DFT results

TaPt2Se3Te3 (Cm) (at 2 GPa) was studied in DFT-LDA, where its computed band gap equals 0.0 eV.
Within r²SCAN, YAgPd6O8 (Pm-3) is found to have a computed band gap of 0.0 eV.
Within HSE, Ag2SnSTeSe (Cc) is found to have a computed band gap of 0.8 eV.
Within HSE, Rb2PtH2 (I4/mmm) is found to have a computed band gap of 2.8 eV.
Cu5GaSe6 (Fmm2) was studied in HSE, where its computed band gap equals 0.0 eV.
Within r2SCAN+D3(BJ), AsNO (P32) is found to have a computed band gap of 2.9 eV.
Within r2SCAN+rVV10, RbNaMnS3 (P-1) is found to have a computed band gap of 0.0 eV.
Within HSE, NbS2I2 (P-1) is found to have a computed band gap of 2.2 eV.
V3TeI4Cl3 (Cm) was studied in HSE, where its computed band gap equals 1.2 eV.
Within HSE, CmBr2Cl (Pm) is found to have a computed band gap of 4.6 eV.
YMnCoB2 (I-4m2) was studied in r²SCAN, where its computed band gap equals 0.0 eV.
YCo2Ag (P4/mmm) (same cell size and shape as ScCo2Ag) was studied in DFT-LDA, where its computed band gap equals 0.0 eV.
Within HSE, MgInF5 (Immm) is found to have a computed band gap of 6.1 eV.
K(IF5)2(HF2) (I4/mcm) was studied in HSE, where its computed band gap equals 6.4 eV.
Within CAM-B3LYP+SOC, SnHg3S4 (P-43m) (+1% biaxial strain in the (001) plane) is found to have a computed band gap of 3.3 eV.
Measurements on AgI (phase not stated) find a band gap of 2.9 eV (298 K, direct). AgI (Fm-3m) was studied in r2SCAN+rVV10, where its computed band gap equals 1.1 eV.